DFT results

FeNi4Zn3 (space group P4/mmm) | r²SCAN | magnetic energy difference ΔE = E_other − EFM (lowest-energy other order): -52 meV per magnetic atom